First-principles data

formula & symmetry & theory & result \\
\hline
KTl$_2$VF$_6$ (potassium thallium vanadium fluoride) & P2$_1$/c & r2SCAN+U & site moments (V) 1.53 μB \\
MnNi$_5$Rh$_2$ intermetallic & Pbam & r²SCAN & site moments (Mn) 3.58 μB; site moments (Rh) 0.66 μB \\
Cs$_2$TlWF$_6$ (cesium thallium tungsten fluoride) & Fm-3m & r2SCAN+U & site moments (W) 1.50 μB; site moments (F) 0.04 μB \\
Na$_3$Cr$_2$VO$_6$ (sodium chromium vanadium oxide) & C2/m & r2SCAN+U & site moments (Cr) 2.44 μB; site moments (V) -1.51 μB \\